Simulation summary

## Cs2RbBiTe3 (Pnma, #62), (120) facet
r2SCAN+rVV10 results
remark: perhaps lowered by a distortion
surface energy: 0.2 J/m²

## V9InSn2 (Cmcm, #63), (110) facet
PBEsol results
surface energy: 1.7 J/m²

## C16H6O8Zn2 (C2/c), (10-1) surface, ending in O over CO and H
r2SCAN+rVV10 results
surface energy: 0.3 J/m²

## ZnSnAsP (Cc, #9), (110) facet
r2SCAN+rVV10 results
remark: may be polar
surface energy: 1.0 J/m²